{"compound": "Ir2Si on H-terminated diamond(001)", "method": "DFT-r2SCAN", "interface energy [J/m²]": 2.13}
{"compound": "BiScS3", "space_group": "P21/m", "system": "Bi vacancy", "method": "r2SCAN+rVV10 with HSE06 band edges", "remark": "further charges may be stable", "zero phonon line (hole capture at charge 0) [eV]": 1.09, "relaxation energy (hole capture at charge 0) [eV]": 0.63, "mean phonon energy (hole capture at charge 0) [meV]": 17, "lower bound on the Huang Rhys factor (hole capture at charge 0)": 37.3, "classical barrier to nonradiative capture (hole capture at charge 0) [eV]": 0.08, "emission peak if radiative (hole capture at charge 0) [eV]": 0.46}
{"compound": "Fe5Pt6Al", "space_group": "Cmmm", "method": "DFT-r2SCAN", "density [g/cm³]": 14.6}
{"compound": "K₃TeF", "space_group": "Pm3̄m", "method": "r2SCAN+rVV10", "energy above hull [meV/atom]": 0.0, "cohesive energy [eV/atom]": 3.20, "density [g/cm³]": 3.09, "formation energy with spin-orbit coupling [eV/atom]": -1.963}
{"compound": "AgAuNiSn", "space_group": "P3m1", "method": "DFT-PBEsol", "volume [Å³/atom]": 17.0}
{"compound": "CrVO₃", "space_group": "P1", "method": "r2SCAN+U", "hole mass (at 20° from c) [m_e]": 7.2, "hole mass (at 20° from a) [m_e]": 14}
{"compound": "A15 V₃Ni", "method": "DFT-r2SCAN", "colour CIELAB (L*)": 87, "colour CIELAB (a*)": -2, "colour CIELAB (b*)": 8, "colour CIELAB (C*)": 8}
{"compound": "In₂Ga₂AlP₅", "space_group": "I4̄m2", "method": "PET-OMat-S (machine-learned potential)", "lowest optical phonon at the zone centre (negative if imaginary) [cm⁻¹]": 57.63, "mean lattice thermal conductivity at 300 K [W/(m K)]": 30.59, "lattice thermal conductivity across the c axis at 300 K [W/(m K)]": 35.71, "mean lattice thermal conductivity at 300 K with a single isotope of each element [W/(m K)]": 30.99}